DFT results

When orthorhombic TaCoIrNi (Pmmm) is calculated with PET-OMat-S (machine-learned potential), the volume of the conventional unit cell (Z = 1) is 53.09 Å³ and the volume per atom is 13.27 Å³. We ran r²SCAN on Ca5Sn3 (P63/mcm) and found that its volume of the conventional unit cell (16 atoms) is 516.5 Å³. We ran r²SCANh on triclinic GaSiS3 (P1) and found that its volume of the conventional unit cell is 228.6 Å³ and its number of formula units Z is 2. When monoclinic EuPtGa4 (P21/m) is calculated with PBE+U, the volume of the conventional unit cell (Z = 2) is 236.9 Å³. When Sc2Mn3Co (C2/m) is calculated with r²SCAN, the volume of the conventional unit cell (Z = 2) is 185.5 Å³. We ran r²SCAN on hexagonal HgIn (P-6m2) and found that its volume of the conventional unit cell (Z = 1) is 51.83 Å³ and its volume per atom is 25.91 Å³. When orthorhombic Ca2MnTc3O9 (Pnma) is calculated with HSE, the volume of the conventional unit cell is 673.8 Å³ and the number of atoms in the cell is 60. We ran r²SCAN on KNd2NbO6 (P21/c) and found that its volume of the conventional unit cell (20 atoms) is 309.2 Å³. We ran rVV10 on W2SeTe3 (P2/m) and found that its volume of the conventional unit cell is 303.9 Å³ and its number of formula units Z is 2. When Sr2C12HF (P-6m2) is calculated with r²SCAN, the volume of the conventional unit cell (16 atoms) is 172.0 Å³. We ran rev-vdW-DF2 on GdSi (Pnma) and found that its volume of the conventional unit cell is 176.6 Å³, its number of formula units Z is 4 and its volume per atom is 22.08 Å³. When orthorhombic SnHfSi2O8 (Cmmm) is calculated with SCAN, the volume of the conventional unit cell (Z = 2) is 238.1 Å³.